DFT (PBEsol) run on Mg2Zn3Se5 [Imm2] finished: unit-cell volume = 476.9 Å³, number of formula units Z = 2, volume per atom = 23.84 Å³
HSEsol run on Ag2RuCO2F6 [P-1] finished: unit-cell volume (12 atoms) = 205.7 Å³
DFT (r2SCAN) run on ordered Mg0.2Zn0.4Hg0.4Te [Cm] finished: unit-cell volume = 644.0 Å³, number of atoms in the cell = 20
DFT (r2SCAN) run on MgRu2Si2 [I4/mmm] finished: unit-cell volume (10 atoms) = 156.5 Å³